tetragonal Ca<sub>2</sub>IrCuN (No. 123) by r²SCAN -> hyperbolic bandwidth 0.00 eV, average interband contribution to Im(ε) in the 800–2500 nm range 16
trigonal PbBPO<sub>5</sub> (No. 154) by LDA -> formation energy -2.46 eV atom⁻¹
W2NbCN2 (Imm2) by r²SCAN -> mass density 12.40 g/cm3, mean NN distance 2.046 angstrom, unit-cell parameter a 5.744 angstrom, lattice constant b 9.175 angstrom, length of lattice vector c 5.088 angstrom, average W-site bond length (first coordination sphere) 2.099 angstrom
rhombohedral Hf<sub>6</sub>IrSn (No. 148) by r²SCAN -> closest Hf–Ir contact distance 2.74 angstrom, closest Hf–Sn contact distance 3.11 angstrom
Sc2HfO2 (Immm) by GGA-PBEsol -> lowest Γ-point phonon frequency excluding acoustic modes (imaginary reported as negative) 126.2 cm⁻¹
ZrSn (P4/mmm) by r²SCAN -> formation energy -0.44 eV atom⁻¹
LaPd4Ga8 (I4/mmm) by r²SCAN -> hyperbolic bandwidth 0.00 eV, average interband contribution to Im(ε) in the 800–2500 nm range 40
CsHg2GaTe4 (I222) by r²SCAN -> Debye temperature from elastic constants 107.8 K
2H-CuAlO<sub>2</sub> (No. 194) by r²SCAN -> mass density 5.14 g/cm3, energy above the convex hull of competing phases -27 meV per atom, crystal binding energy relative to isolated atoms 5.58 eV atom⁻¹; vs observed: CuAlO2 (delafossite, R-3m): density = 5.06 g/cm³
monoclinic Sn<sub>7</sub>Ge<sub>6</sub>PbSi<sub>2</sub> (No. 6) by HISS -> calculated bandgap energy 0.00 eV
tetragonal BaTa<sub>3</sub>GaN (No. 129) by r²SCAN -> calculated bandgap energy 0.00 eV
O1-NiO<sub>2</sub>, under uniaxial strain of +3% in the [0001] direction, other dimensions fixed by mTASK -> directional harmonic mean hole mass ⟨1/m<sub>h</sub>*⟩⁻¹ 3.116 m0
tetragonal Ba<sub>4</sub>UTi<sub>3</sub>O<sub>12</sub> (No. 139) by HSE -> maximum absolute site-projected moment within U spheres 0.86 μB, maximum absolute site-projected moment within Ti spheres 0.63 μB
MgS (F-43m), Pr on Mg's site, in the growth that favours it most by r2SCAN with HSE06 band edges (remark: further charges may be stable) -> formation energy (E<sub>F</sub> = E<sub>g</sub>/2) 0.62 eV
tetragonal BaBi<sub>4</sub>O<sub>6</sub>Cl<sub>2</sub> (No. 139) by r2SCAN+rVV10 -> interband imaginary permittivity ε″ at 3 eV 1.7, interband imaginary permittivity ε″ at 5 eV 6.4
cubic CdRh<sub>2</sub>Al (No. 225) by r²SCAN -> mass density 9.705 g/cm3, mean NN distance 2.677 angstrom, unit-cell parameter a 6.182 angstrom, average Al-site bond length (8 nearest neighbors) 2.677 angstrom